Calculated properties

r2SCAN predicts that the lanthanum rhodium germanide La4Rh3Ge (space group No. 25) has an ε_2 at 3 eV excluding the intraband (Drude) term of 16 and an ε_2 at 5 eV excluding the intraband (Drude) term of 7.6.
r2SCAN gives the lanthanum silver gold germanide La2AgAu4Ge3 (space group No. 115) a La 5d partial density of states at the Fermi level per eV per La atom of 0.92, a La 4f partial density of states at the Fermi level per eV per La atom of 0.13, an Ag 4d partial density of states at the Fermi level per eV per Ag atom of 0.057, an Au 5d partial density of states at the Fermi level per eV per Au atom of 0.11, a Ge 4s partial density of states at the Fermi level per eV per Ge atom of 0.039 and a Ge 4p partial density of states at the Fermi level per eV per Ge atom of 0.38.
r²SCAN+D3(BJ)-ATM gives La3AsO6 (space group No. 148) an average volume per atom of 17 Å3/atom.
PET-MAD-S 1.6 (machine-learned potential) predicts that the titanium tantalum niobium germanide Ti2TaNbGe2 (space group No. 115) has a softest optical mode frequency at q = 0 (negative if unstable) of 108.7 cm⁻¹.
Boltzmann equation in r²SCAN predicts that Rb3Au3Sb2 (space group R-3m) has a mean relative phonon linewidth at 300 K (r2SCAN) of 31.3 %.
AMSET without the carriers' screening of phonons (r²SCAN's bands fitted to HSE06's, with spin-orbit coupling) predicts that chalcopyrite MgSiAs2 has a fraction of hole scattering due to polar phonons in the pure crystal at 600 K of 92 %, an AMSET p-type PF_best/PF_worst at 600 K and the optimal doping for the best axis of 1.2, a p-type PF_max (AMSET, best axis, 600 K) of 19.9 μW/(cm K²), a hole conductivity σ_p from AMSET (10¹⁹ holes/cm³, 600 K) of 60 S/cm and a hole mobility at p = 10¹⁹ cm⁻³ and 600 K (AMSET) of 37 cm²/(V s).
r2SCAN gives Ca2Au2SbP (space group P3m1) a shear modulus μ of 30.2 GPa, a Young's modulus of 78.0 GPa, a negative ratio of transverse to axial strain of 0.29, a ρ of 7.46 g/cc, a bulk modulus of 55.9 GPa and a universal anisotropic index of 0.74.
r²SCAN with HSE06's shift predicts that non-crystalline Al2O3-SiO2-TiO2 (molar ratio 44.9:29:26.1) (remark: a learned potential made the glass) has a calculated Tauc optical gap of 4.44 eV and a refractive index at a wavelength of 633 nm of 1.779.
HSE06 gives hydrogen in an interstitial position in magnesium cadmium oxide Mg2CdO3 (space group No. 164) a trap level E_t − E_v (+1/0) of 3.62 eV and a trap depth E_c − E_t (+1/0) of 0.03 eV.
r2SCAN predicts that the potassium scandium chromium sulfide K3ScCr2S6 (space group No. 12) has a Curie temperature (Tc) of 23 K, a T_MF of 111 K, a Weiss temperature of 111 K and an energy span of the magnon dispersion of 36 meV.
r2SCAN predicts that CaLaO4F (space group No. 1) has a shear modulus μ of 30 GPa and a Young's modulus of 81 GPa.
r2SCAN predicts that the nickel copper silver nitride Ni2CuAgN (space group No. 123) has a magnitude of C_Q(N) of 1.37 MHz and a N NQR frequency ν_NQR (highest line) of 1.03 MHz.